Calculated properties

* Li4RhIrGa2 [P-4m2]: r2SCAN spectral reflectance R(λ) at 450 nm 59 %, spectral reflectance R(λ) at 550 nm 65 %, spectral reflectance R(λ) at 633 nm 66 %, spectral reflectance R(λ) at 650 nm 66 %
* Ni₂P₃Zr₂ [C2/m, monoclinic]: r2SCAN spectral reflectance R(λ) at 450 nm 46 %, spectral reflectance R(λ) at 550 nm 47 %, spectral reflectance R(λ) at 633 nm 48 %, spectral reflectance R(λ) at 650 nm 48 %
* Eu3S4 [I-43d]: r2SCAN spectral reflectance R(λ) at 450 nm 21 %, spectral reflectance R(λ) at 550 nm 14 %, spectral reflectance R(λ) at 633 nm 11 %, spectral reflectance R(λ) at 650 nm 10 %
* Nb₂TiZn [P4/mmm, tetragonal]: r2SCAN spectral reflectance R(λ) at 450 nm 56 %, spectral reflectance R(λ) at 550 nm 57 %, spectral reflectance R(λ) at 633 nm 58 %, spectral reflectance R(λ) at 650 nm 59 %